DFT results

When Ca3CoO5 (P4/ncc) is calculated with r²SCAN+U, the calculated density is 3.52 g/cc and the signed distance to the hull of all other phases (positive above) is 86 meV atom⁻¹.
When EuPd2Bi2 (P4/nmm) is calculated with r²SCAN+rVV10, the calculated density is 10.55 g/cc, the signed distance to the hull of all other phases (positive above) is 30 meV atom⁻¹, the E_coh per atom is 3.90 eV/atom and the total DOS at the Fermi energy is 0.49 per eV per atom.
We ran PBE on IrB (Pm-3m) and found that its calculated density is 16.46 g/cc, its signed distance to the hull of all other phases (positive above) is 371 meV atom⁻¹, its E_coh per atom is 6.64 eV/atom and its total DOS at the Fermi energy is 0.17 per eV per atom.
We ran r2SCAN on NbCoNi (Imma) and found that its calculated density is 9.05 g/cc, its signed distance to the hull of all other phases (positive above) is 71 meV atom⁻¹, its E_coh per atom is 5.38 eV/atom and its total DOS at the Fermi energy is 0.94 per eV per atom.